Calculated properties

At the r²SCAN+rVV10 and r²SCAN level, monoclinic BaS2 in C2/c shows a dimensionless Fröhlich hole–phonon coupling constant of 3.85, an E_bind of the hole polaron of 98 meV and an averaged LO-phonon energy E_LO of 24 meV.
At the r²SCAN level, BaNbVO6 in P3 shows a dimensionless Fröhlich hole–phonon coupling constant of 4.26, an E_bind of the hole polaron of 264 meV, a m* (hole polaron) of 5.6 m0 and an averaged LO-phonon energy E_LO of 59 meV.
According to r²SCAN+rVV10 and r²SCAN, W2MoTe4Se2 in P3m1 has a dimensionless Fröhlich hole–phonon coupling constant of 0.069, an E_bind of the hole polaron of 2.0 meV and an averaged LO-phonon energy E_LO of 29 meV.
According to r²SCAN, trigonal AlCNSi in P3m1 has a dimensionless Fröhlich hole–phonon coupling constant of 0.904, an E_bind of the hole polaron of 105 meV, a m* (hole polaron) of 1.3 m0 and an averaged LO-phonon energy E_LO of 115 meV.
At the r²SCAN+rVV10 and r²SCAN level, tetragonal IOTm in P4/nmm shows a dimensionless Fröhlich hole–phonon coupling constant of 3.12, an E_bind of the hole polaron of 92 meV and an averaged LO-phonon energy E_LO of 28 meV.